First-principles data

## MgTi<sub>0.375</sub>Ge<sub>0.625</sub>O<sub>3</sub> (R-3, No. 148), random-alloy phase
r2SCAN results
volume: 9.9 Å3/atom

## GdSc<sub>2</sub>ZnN (P4/mmm, No. 123), external pressure of 5 GPa
LDA+U results
net magnetic moment μ: 1.48 μB per atom